{"compound": "Al3Ca3O14SbSi2", "space_group": "#150", "method": "r²SCAN", "density ρ [g cm⁻³]": 3.66, "E_hull (compound itself excluded from the hull) [meV/atom]": 3, "E_coh [eV/atom]": 6.07}
{"compound": "melt-quenched amorphous Si0.72Zn0.28O1.72", "method": "r²SCAN with HSE06's shift", "remark": "a learned potential made the glass", "computed Tauc-plot optical bandgap [eV]": 4.879, "refractive index at 633 nm": 1.538}